| compound | space group | theory | result |
|---|---|---|---|
| Ba2UO5 | C2/c | r2SCAN meta-GGA | unit cell volume (Z = 4) 585.0 Å³ |
| NaAu(CN)₂ | R3̄m | r2SCAN meta-GGA | unit cell volume (hexagonal axes, 18 atoms) 302.8 Å³ |
| Si₂BC₂P | Cmc2₁ | r2SCAN meta-GGA | unit cell volume (Z = 4) 258.7 Å³ |
| MgZnSi₂P₄ | I4̄ | HSEsol | unit cell volume 313.6 Å³; number of formula units Z 2 |
| Zr₃TiGe₄O₁₂ | Pm | HSE06 hybrid DFT | unit cell volume 275.4 Å³; number of formula units Z 1 |
| GeZn2O3 | Cm | SevenNet-0 (machine-learned potential) | unit cell volume (24 atoms) 318.5 Å³; volume per atom 13.27 Å³ |
| Nb₂CBi₂ | R3̄m | r2SCAN+rVV10 | unit cell volume (hexagonal axes, 15 atoms) 312.0 Å³ |
| Rh₁₀SiGe₅ | Pm | HSE06 hybrid DFT | unit cell volume 221.2 Å³; number of formula units Z 1 |